Computed values

Calculations on holes in Sc2SeS2 [Immm] with r²SCAN + SOC yield a maximum power factor per unit relaxation time (PF/τ) for Seebeck magnitudes ≥ 100 μV/K at 300 K of 11 ×10¹⁰ W/(m K² s). Calculations on TiAg2F8 [P-3m1] with r2SCAN yield an average DOS within approximately ±0.4 eV of the Fermi level of 0.139 states/eV per atom. With r2SCAN, we obtain for W3MoB4 [Imm2] a DOS at EF of 0.29 per eV per atom. Calculations on Hf3Ir2CuAl3 [P-62m] with r2SCAN (remark: metallic, and in good metals electrons carry most of the heat) yield a ratio of bulk to shear moduli (K/G) of 2.08, a P-wave velocity VP of 4.87 km/s, a shear wave velocity of 2.63 km/s, an average sound velocity of 2.94 km/s, a TD of 342 K and a κ_min of 0.86 W/m·K.